DFT results

SrNpO₂(SeO₃)₂ [No. 2]
functional: r2SCAN+U
total magnetization per formula unit: 0.00 Bohr magnetons

Cu₂MnSnO₄ [No. 121]
functional: GGA-PBE
remark: another spin order may be lower
magnetic moment: 4.64 μB per formula unit

Sc6MnNi [Aea2]
functional: r²SCAN
total magnetic moment per formula unit: 0.00 μB

Nb₅Pd₂ [No. 139]
functional: r2SCAN+rVV10
total spin moment per formula unit: 0.00 μB

Ba₃Zn₂Ga₄ [No. 189]
functional: r²SCAN
total spin moment: 0.25 μB per formula unit

ZnGe₂Se₃ [No. 156]
functional: r2SCAN+rVV10
magnetic moment per formula unit: 0.00 μB

Co₅Pt [No. 65]
functional: r2SCAN+rVV10
magnetic moment: 9.94 μB/formula unit

K₂RhF₆ [No. 164]
functional: HSE
remark: other calculations of this phase find no net moment
magnetic moment per formula unit: 1.00 μB

SrSn2As2 [P-3m1]
functional: r2SCAN+rVV10
magnetic moment: 0.00 μB/formula unit

VOF [No. 8]
functional: r2SCAN+rVV10
magnetic moment per formula unit: 2.00 μB

YSb3Te6 [R-3m]
functional: r2SCAN+rVV10
net moment per formula unit: 0.00 μB

ErTiSi [P4/nmm]
functional: r²SCAN
net magnetic moment: 3.49 μB per formula unit

KNa5Si4B12 [P3m1]
functional: r2SCAN+rVV10
net magnetic moment: 0.00 μB/formula unit

O₄N₃H₉S₂ [No. 1]
functional: r2SCAN+D4
magnetic moment: 0.00 μB per formula unit

anti-litharge CuI
functional: HSE06+D3
magnetic moment per formula unit: 0.00 μB

Sc2SnO5 [C2/c]
functional: r²SCAN
magnetic moment per formula unit: 0.00 μB

TiTaC₂ [No. 166]
functional: GGA-PBE
magnetic moment: 0.00 μB per formula unit

ScTi2GeN2 [P63/mmc]
functional: r²SCAN
net magnetic moment: 0.00 μB/formula unit

CrO(OH) [R3m]
functional: PBE+U
remark: the magnetic order is undecided
total magnetization per formula unit: 3.0 Bohr magnetons

NaCr₄AgO₈ [No. 59]
functional: r²SCAN
remark: another spin order may be lower
magnetic moment per formula unit: 10.00 μB

LaThB₂N₂ [No. 38]
functional: r²SCAN
net moment: 0.00 μB/formula unit

CaScIn [No. 194]
functional: r²SCAN
magnetic moment: 0.00 μB per formula unit

ReB3 [P63/mmc]
functional: r²SCAN
magnetic moment per formula unit: 0.00 μB

La₈GaSb₅ [No. 82]
functional: r2SCAN+rVV10
total magnetic moment: 0.00 μB/formula unit